- hexagonal Ca₃Rh₂In₃ in P6̄2m: r2SCAN meta-GGA PDOS(EF) of calcium 3d orbitals per eV per atom of Ca 0.27, PDOS(EF) of rhodium 4d orbitals per eV per atom of Rh 0.62, PDOS(EF) of indium 5s orbitals per eV per atom of In 0.071, PDOS(EF) of indium 5p orbitals per eV per atom of In 0.63